According to r²SCAN, ErRh3B (Pm-3m) has a shear modulus of 96.8 GPa, a Young's modulus of 250 GPa, a Poisson ratio of 0.29, a density of 11.3 g/cm³, a hydrostatic bulk modulus of 200 GPa and a universal anisotropy index of 0.37.

According to r²SCAN, NbRh3 (P63/mmc) has a shear modulus of 139 GPa, a Young's modulus of 356 GPa, a Poisson ratio of 0.28, a density of 11.5 g/cm³, a hydrostatic bulk modulus of 274 GPa and a universal anisotropy index of 0.10.

According to r2SCAN+U, Ta3V(PO4)6 (P1) has a shear modulus of 44.4 GPa, a Young's modulus of 111 GPa, a Poisson ratio of 0.25, a density of 4.03 g/cm³, a hydrostatic bulk modulus of 68.0 GPa and a universal anisotropy index of 1.5.

At the r²SCAN level, Mn2Co (Pnma) shows a shear modulus of 58.2 GPa, a Young's modulus of 149 GPa, a Poisson ratio of 0.28, a density of 7.36 g/cm³, a hydrostatic bulk modulus of 110 GPa and a universal anisotropy index of 2.8.

According to r2SCAN+rVV10, Ca4BiSbS (I4mm) has a shear modulus of 26.6 GPa, a Young's modulus of 66.1 GPa, a Poisson ratio of 0.24, a density of 4.00 g/cm³, a hydrostatic bulk modulus of 42.6 GPa and a universal anisotropy index of 1.1.